Simulation summary

| formula | space group | case | theory | surface ionization energy [eV] |
|---|---|---|---|---|
| tetragonal AgIn₂AsSe₂(100) surface | I4̄m2 | 10.7 Å film | HSE06 hybrid DFT | 4.8 |
| orthorhombic LaYO₃(101) surface | Ibca | outermost layer YO₂, subsurface La₂O₂, from the bulk band edges | HSE06 hybrid DFT | 5.3 |
| monoclinic In₂Ti₂O₇(111) surface | C2/m | outermost layer O, subsurface O and In, from the bulk band edges | HSE06 hybrid DFT | 7.9 |
| rhombohedral Ba₂CaB₆O₁₂(101̄10) surface | R3̄c | outermost layer O, subsurface O and O, from the bulk band edges | HSE06 hybrid DFT | 7.6 |
| cubic NaSbF₆(100) surface | Fm3̄m | outermost layer F, subsurface NaSbF₄, from the bulk band edges | HSE06 hybrid DFT | 11.8 |
| SrMgAsF | P4/nmm | (100) surface, ending in SrMgAsF over SrMgAsF, from the bulk band edges | HSE06 hybrid DFT | 4.3 |
| 1T-TiS₂(0001) surface | - | outermost layer S, subsurface Ti, from the bulk band edges | r2SCAN+rVV10 | 6.1 |
| tetragonal Cu₂GaBS₄(102) surface | I4̄2m | - | r2SCAN+rVV10 | 5.5 |
| triclinic K₂S₂O₈(001) surface | P1̄ | outermost layer O, subsurface O and K, from the bulk band edges | r2SCAN meta-GGA | 7.2 |
| tetragonal Ag₂BeGeS₄(001) surface | I4̄ | outermost layer a half layer of AgBe, subsurface 2 S, from the bulk band edges | r2SCAN meta-GGA | 6.4 |
| trigonal SrAg₂Te₂(101̄1) surface | P3̄m1 | 14.2 Å film | DFT-LDA | 4.3 |
| HfTe2Cl2 | C2/m | (001) surface, 12.9 Å film | MS-PBEl | 5.1 |
| hexagonal LiMg₄Ru₂H₁₃(101̄0) surface | P6₃/mmc | outermost layer a half layer of Mg₄H₆, subsurface 4 H, from the bulk band edges | HSE06 hybrid DFT | 6.0 |
| rhombohedral AuRhS₂(011̄5) surface | R3̄m | outermost layer a half layer of Au, subsurface S, from the bulk band edges | r2SCAN meta-GGA | 5.7 |
| (H3O)Al(H5O2)F5·2H2O | Pc | (010) surface, ending in half a plane of H4F2 over 2 H, from the bulk band edges | HSE06 hybrid DFT | 9.6 |
| tetragonal CuMg₂GaS₄(001) surface | I4̄2m | outermost layer a half layer of CuGa, subsurface 2 S, from the bulk band edges | HSE06 hybrid DFT | 6.3 |
| laurionite-type SrHOI(010) surface | - | 6.3 Å film | r2SCAN meta-GGA | 5.3 |
| monoclinic CuCdGaS₃(010) surface | Cm | outermost layer CuCdGaS₃, subsurface CuCdGaS₃, from the bulk band edges | r2SCAN meta-GGA | 5.0 |
| hexagonal La₃AlTiS₇(112̄0) surface | P6₃ | outermost layer La, subsurface LaS₂, from the bulk band edges | r2SCAN meta-GGA | 2.7 |
| rhombohedral Na₄AgCl₅(112̄0) surface | R3̄m | 5.9 Å film | r2SCAN meta-GGA | 5.2 |
| Ga2SeS2 | I41md | (110) surface, ending in Ga over half a plane of S and Se, from the bulk band edges | HSE06 hybrid DFT | 6.5 |
| Li3AuS2 | Ibam | (011) surface, ending in half a plane of Li over S, from the bulk band edges | r2SCAN meta-GGA | 5.2 |
| tetragonal Ga₄Sb₃As(110) surface | I4̄2m | outermost layer Ga, subsurface 2 Sb, from the bulk band edges | r2SCAN+rVV10 | 4.8 |
| orthorhombic YInO₃(100) surface | - | 11.6 Å film | HISS | 7.3 |